## CaHg2O2 (R-3m)
r2SCAN+rVV10 results
cell volume (hexagonal axes): 286.9 Å³
number of formula units Z: 3